First-principles data

compound; space group; system; method; magnetization M [μB/atom]
La2ScAs; No. 139; -; r2SCAN; 0.39
V2Bi5O12; C2/m; spins alternating (110) planes; PBEsol; 0.05
TlCaPuBr6; No. 163; -; r2SCAN+U; 0.56
ZrTiSn; No. 139; -; r2SCAN; 0.00